tetragonal GaBP₂ (P-4m2, no. 115), P = 4 GPa | evGW0@r²SCAN | calculated bandgap 1.3 eV
Mg2Ni5CuB2 (P4/mbm) | DFT-r2SCAN | B0 167 GPa
TaPd2Al (P4/mmm), +2% biaxial strain in the (001) plane | PET-OMat-S (machine-learned potential) | lowest optical-branch frequency at the BZ center (negative for an imaginary mode) 103.4 cm⁻¹
monoclinic Zr₂TiTe₆ (C2/m, no. 12) | r²SCAN+rVV10 | avg. Im ε_inter for λ from 800 to 2500 nm 18
orthorhombic ErSI (Pmmn, no. 59) | r²SCAN+rVV10 | volume 33 Å^3/atom
AgMg3Cl8 (C2/m) | r²SCAN+rVV10 | Curie–Weiss temperature -14 K
tetragonal Hf₃TaNi₄AlSn₃ (P-42m, no. 111) | DFT-r2SCAN | B0 145 GPa
rhombohedral ordered Sn₀.₆Si₀.₃Ge₀.₁ (R3m, no. 160), uniaxially strained by +1% along [11-20] | DFT-r2SCAN | lowest optical-branch frequency at the BZ center (negative for an imaginary mode) 32.19 cm⁻¹
monoclinic K₃Co(CN)₆ | DFT-r2SCAN | formation energy per atom -0.2 eV atom⁻¹
tetragonal Cs₂CrClBr₅ (I4mm, no. 107), (001) biaxial strain, ε = -1.2% | PBEsol+DMFT | long-time d-shell moment in the paramagnet (maximum over sites) 3.138 Bohr magnetons | maximum short-time (τ = 0) d-shell moment 3.372 Bohr magnetons
tetragonal EuRuOsP₂ (I-4m2, no. 119), europium-151 Mössbauer spectra | DFT-r2SCAN | Eu isomer shift δ (vs. EuF₃) -10.0 mm/s | quadrupole coupling eQV_zz at the Eu site -11.31 mm/s | EFG Vzz (Eu) -9.00 ×10²¹ V/m² | electric field gradient asymmetry η at the europium nucleus 0.00
Ca2Al3Ga5 (C222) | DFT (LDA) (remark: doubtful: it includes the strain energy of another functional's geometry) | formation energy per atom -0.4 eV atom⁻¹
tetragonal Cd₂SiTe₄ (I-42m, no. 121) | DFT-PBEsol | formation energy per atom -0.2 eV atom⁻¹
monoclinic AgGa₅Te₈ (C2, no. 5) | HSE06 + spin-orbit coupling | undoped Seebeck coefficient along the third-best conducting direction at 300 K -472 uV/K | undoped Seebeck coefficient along the third-best conducting direction at 600 K -251 uV/K | undoped Seebeck coefficient along the third-best conducting direction at 900 K -178 uV/K
SrPb4Se5 (I4/m), temperature: 600, bands: hse06, carriers: holes, doping: 19 | AMSET without the carriers' screening of phonons (r²SCAN's bands fitted to HSE06's, with spin-orbit coupling) | AMSET thermopower at 600 K for 10¹⁹ cm⁻³ hole doping 434 uV/K | AMSET-calculated p-type power factor maximized over carrier concentration at 600 K 18.4 μW/(cm K²) | peak thermoelectric power factor (PF) for holes along the most favorable axis calculated with AMSET at 600 K 33.3 μW/(cm K²) | ratio of the maximum p-type power factor along the best axis to the worst-axis power factor at the same carrier concentration (AMSET, 600 K) 3.1 | peak p-type ZT at 600 K with an assumed lattice thermal conductivity 0.78
alpha-NbO₂ | DFT-HSE06 | total magnetic moment per atom 0.0 μB/atom
monoclinic Zn₃TeSe₂ (Cc, no. 9), V_Se, under growth conditions most conducive to the defect, on the 4a site at (0.39, 0.42, 0.13) | r²SCAN+rVV10 with HSE06 band edges (remark: further charges may be stable) | formation energy for EF in the middle of the band gap 2.19 eV
FrLuTe2 (P63/mmc) | HISS | lowest optical-branch frequency at the BZ center (negative for an imaginary mode) 25.10 cm⁻¹
trigonal In₂AlN₃ (P-3m1, no. 164), (0001) biaxial strain, ε = -2.4% | DFT-HSE06 | calculated minimum direct band gap 2.436 eV
tetragonal NdNiO₂ (P4/mmm, no. 123) | DFT-r2SCAN (remark: 4f moments left out) | maximum local moment m_max 0.98 Bohr magnetons | magnetic polarization J 0.00 T | absolute value of the spin polarization at EF 0.00 % | energy change from FM to the most stable non-FM ordering -65 meV per magnetic atom
triclinic Li₄Fe₃V₃W₂O₁₆ (P1, no. 1) | r²SCAN+U | E_hull 43 meV/atom | density 5.48 g/cm3
monoclinic Pb₂NbO₂(SeO₃)₂Cl (P2₁, no. 4), V_O, site 2a: 0.33 0.51 0.76 | DFT-HSE06 (remark: further charges may be stable) | (+2/0) thermodynamic transition level above the valence band edge 2.22 eV | (+2/0) thermodynamic transition level below the conduction band edge 1.37 eV
monoclinic Ba₂Y₂O₅ (C2/m, no. 12), Zr_Y | r²SCAN with HSE06 band edges | (+1/0) thermodynamic transition level above the valence band edge 4.32 eV | (+1/0) thermodynamic transition level below the conduction band edge 0.03 eV
Pr2Re3B6 (C2/c) | DFT-r2SCAN (remark: metallic, and in good metals electrons carry most of the heat) | ratio of bulk to shear moduli (K/G) 1.76 | longitudinal elastic wave velocity (vl) 6.00 km s⁻¹ | transverse acoustic velocity 3.41 km s⁻¹ | vm 3.79 km s⁻¹ | characteristic Debye temperature Θ 485 K | lower limit of lattice thermal conductivity 1.3 W/m-K
orthorhombic Ti₄PtAg (Cmmm, no. 65) | HISS+SOC | DOS near EF (about ±0.2 eV) 0.457 states/eV per atom
monoclinic PtCu₅Zn₄ (C2/m, no. 12) | DFT-r2SCAN | hyperbolic bandwidth 0.00 eV | avg. Im ε_inter for λ from 800 to 2500 nm 37
Cs3La3US8 (R-3m) | r²SCAN+rVV10 | EFG Vzz (Cs) -12.9 ×10²¹ V/m² | electric field gradient asymmetry η at the cesium nucleus 0.31 | magnitude of the Cs quadrupole coupling constant 1.07 MHz | highest Cs NQR frequency 0.228 MHz | EFG Vzz (La) 8.70 ×10²¹ V/m² | electric field gradient asymmetry η at the lanthanum nucleus 0.16
hexagonal Re₇B₃ (P6₃mc, no. 186) | DFT-r2SCAN | EFG Vzz (B) -0.58 ×10²¹ V/m² | electric field gradient asymmetry η at the boron nucleus 0.69 | magnitude of the B quadrupole coupling constant 0.571 MHz | highest B NQR frequency 0.307 MHz
rhombohedral Al₅CN₄ (R3m, no. 160) | DFT-r2SCAN | formation energy per atom -1.2 eV atom⁻¹
C14H10MnN6O4 (Cc) | r²SCAN+rVV10 | magnetic transition temperature (MFA) 29 K | Curie–Weiss temperature -29 K | total magnon bandwidth W_mag 3.0 meV | maximum spin-wave velocity 2.1 km s⁻¹ | magnon velocity (minimum) 0.22 km s⁻¹
orthorhombic RaAg₂SiS₄ (I222, no. 23), +1.2% [010]/[001] shear strain | DFT-HSE06 | calculated bandgap 2.1 eV
orthorhombic La₂Au₃Ge (Fmmm, no. 69) | DFT-r2SCAN | density of electronic states at εF 0.56 per eV per atom